Calculated properties

Formula	Space group	Case	Theory	εzz (z normal to the (001) plane) [%]
GaAl4N2P3	I-4m2	-3.6% biaxial strain in the (001) plane	r2SCAN	4.160